α-NaFeO2-type BiKS2 by r²SCAN+rVV10 -> average QTAIM atomic volume of K 20.8 Å3, average QTAIM atomic volume of Bi 22.1 Å3, average QTAIM atomic volume of S 32.1 Å3
BaGa4Ge3 (P4/mmm) by DFT-r2SCAN -> average QTAIM atomic volume of Ba 26.1 Å3, average QTAIM atomic volume of Ga 19.5 Å3, average QTAIM atomic volume of Ge 23.5 Å3
ordered YTe0.25S0.75 (P63/mmc) by DFT-r2SCAN -> average QTAIM atomic volume of Y 15.8 Å3, average QTAIM atomic volume of Te 38.0 Å3, average QTAIM atomic volume of S 27.5 Å3
ZrCoB4 (Pbam) by DFT-r2SCAN -> average QTAIM atomic volume of Zr 11.3 Å3, average QTAIM atomic volume of Co 9.2 Å3, average QTAIM atomic volume of B 7.9 Å3